Simulation summary

- SrNiSnAs (Cmcm): r²SCAN n(Ni 3d) per atom summed over filled states 9.0, centre of gravity of the occupied Ni 3d states with respect to the Fermi energy -1.97 eV, n(Sn 5s) per atom summed over filled states 1.5, centre of gravity of the occupied Sn 5s states with respect to the Fermi energy -7.71 eV, n(Sn 5p) per atom summed over filled states 3.1, centre of gravity of the occupied Sn 5p states with respect to the Fermi energy -3.14 eV
- NiRhGa2 (P4/mmm): r²SCAN n(Ni 3d) per atom summed over filled states 8.9, centre of gravity of the occupied Ni 3d states with respect to the Fermi energy -2.27 eV, n(Rh 4d) per atom summed over filled states 8.4, centre of gravity of the occupied Rh 4d states with respect to the Fermi energy -3.15 eV, n(Ga 4s) per atom summed over filled states 1.0, centre of gravity of the occupied Ga 4s states with respect to the Fermi energy -8.12 eV